Formula, Symmetry, Theory, Unit-cell volume (Z = 2) [Å³]
wurtzite GaSb, P6_3mc, DFT (LDA), 110.4